V₈Rh (R3̄), spin-orbit: if heavy
functional: r²SCAN
ρ_ph(300 K) along the best-conducting direction (r2SCAN, SOC-corrected where applicable): 24.27 micro-ohm cm
resistivity along the most resistive direction divided by that along the least resistive (r²SCAN, any spin-orbit correction included): 1.17
electrical resistivity due to phonon scattering at 77 K in the Ziman approximation, using r2SCAN with any correction for spin-orbit interaction: 2.67 micro-ohm cm
temperature coefficient of the phonon-limited resistivity at 300 K (r2SCAN, with any spin-orbit correction): 0.389 % per K
Drude relaxation time at 300 K: 7.51 fs
unscreened plasma frequency ω_p from the r²SCAN functional: 5.05 eV

BaRh₂Ga₂ (I4/mmm), spin-orbit: if heavy
functional: r²SCAN
ρ_ph(300 K) along the best-conducting direction (r2SCAN, SOC-corrected where applicable): 20.66 micro-ohm cm
resistivity along the most resistive direction divided by that along the least resistive (r²SCAN, any spin-orbit correction included): 1.49
electrical resistivity due to phonon scattering at 77 K in the Ziman approximation, using r2SCAN with any correction for spin-orbit interaction: 4.79 micro-ohm cm
temperature coefficient of the phonon-limited resistivity at 300 K (r2SCAN, with any spin-orbit correction): 0.345 % per K
Drude relaxation time at 300 K: 9.0 fs
unscreened plasma frequency ω_p from the r²SCAN functional: 4.84 eV